First-principles data

At the r²SCAN level, Zr5Sn3Si (P63/mcm) shows a Zr 4d orbital occupancy per atom of 3.2, an occupied Zr 4d band center relative to the Fermi level of -1.82 eV, a Sn 5s orbital occupancy per atom of 1.3, an occupied Sn 5s band center relative to the Fermi level of -7.76 eV, a Sn 5p orbital occupancy per atom of 2.9 and an occupied Sn 5p band center relative to the Fermi level of -2.58 eV.

At the r²SCAN level, tetragonal strontium zinc germanide (Sr₂Zn₅Ge₃) (P4mm, No. 99) shows a Zn 3d orbital occupancy per atom of 10, an occupied Zn 3d band center relative to the Fermi level of -7.60 eV, a Ge 4s orbital occupancy per atom of 1.7, an occupied Ge 4s band center relative to the Fermi level of -8.76 eV, a Ge 4p orbital occupancy per atom of 4.0 and an occupied Ge 4p band center relative to the Fermi level of -2.85 eV.